DFT results

We ran r²SCAN+U+rVV10 on TlMnSnBr₆ in P312 and found that its electron density of states mass is 8.0 m_e, its effective density of conduction states at 300 K is 5.7e+20 per cm³, its distance to the next conduction band of its spin is 2.78 eV, its hole mass is 9.9 m_e, its hole density of states mass is 10 m_e and its effective density of valence states at 300 K is 8.2e+20 per cm³.
When SrB₂Se₆ in Cmce is calculated with r²SCAN+rVV10, the electron density of states mass is 0.90 m_e, the effective density of conduction states at 300 K is 2.2e+19 per cm³, the distance to the next conduction band is 0.25 eV, the hole mass is 0.55 m_e, the hole density of states mass is 0.54 m_e and the effective density of valence states at 300 K is 9.9e+18 per cm³.
When C₄H₁₁BBrF₄N in P2₁/m is calculated with r²SCAN+rVV10, the electron density of states mass is 4.3 m_e, the effective density of conduction states at 300 K is 2.2e+20 per cm³, the distance to the next conduction band is 0.05 eV, the hole mass is 3.4 m_e, the hole density of states mass is 8.4 m_e and the effective density of valence states at 300 K is 6.1e+20 per cm³.
We ran DFT (r2SCAN) on Sr2NdCu2GaO7 in Ima2 and found that its electron density of states mass is 2.0 m_e, its effective density of conduction states at 300 K is 6.8e+19 per cm³, its distance to the next conduction band of its spin is 0.00 eV, its hole mass is 0.61 m_e, its hole density of states mass is 2.2 m_e and its effective density of valence states at 300 K is 8.3e+19 per cm³.